## SrAuScTe₃ (P2₁/m)
r²SCAN+rVV10 results
electrons per atom (filled shells, Te 5p): 4.8
band centre from the valence band top (filled shells, Te 5p): -2.83 eV

## Er₂CdGe₂ (P4/mbm)
r2SCAN meta-GGA results
electrons per atom (filled shells, Ge 4p): 3.2
band centre from the Fermi level (filled shells, Ge 4p): -3.03 eV

## Ti5Ru6As (Immm)
r2SCAN meta-GGA results
electrons per atom (filled shells, As 4p): 3.5
band centre from the Fermi level (filled shells, As 4p): -6.00 eV

## HfZrTiPd₄As₄ (Pm)
r2SCAN meta-GGA results
electrons per atom (filled shells, Hf 5d): 3.1
band centre from the Fermi level (filled shells, Hf 5d): -3.27 eV
electrons per atom (filled shells, Zr 4d): 3.1
band centre from the Fermi level (filled shells, Zr 4d): -2.94 eV
electrons per atom (filled shells, Ti 3d): 2.8
band centre from the Fermi level (filled shells, Ti 3d): -2.23 eV